Computed values

compound, symmetry, functional, result
Tm₃AlO₆, P2₁/c, r²SCAN, unit cell volume 230.4 Å³; number of atoms in the cell 20; volume per atom 11.52 Å³
PbSeO₃, P2₁/m, rVV10, volume of the conventional unit cell (10 atoms) 163.2 Å³; volume per atom 16.32 Å³